First-principles data

ScMo2O6 (space group P21) / r²SCAN+U / conventional cell volume (Z = 2) 209.3 Å³
B2 WMo (space group Pm-3m) / DFT-PBE / cell volume 31.75 Å³ / number of formula units Z 1 / volume per atom 15.87 Å³
α-PbO2-type ZnF2 / CHGNet 0.3.0 (machine-learned potential) / unit-cell volume 144.5 Å³ / number of atoms in the cell 12
Nb2CaSe6 (space group C2/m) / DFT-r2SCAN / unit cell volume (18 atoms) 506.8 Å³